Simulation summary

| Crystal | Space group | Method | Volume [Å³/atom] |
|---|---|---|---|
| Pd13Fe3 | P4/mmm, no. 123 | r²SCAN | 15 |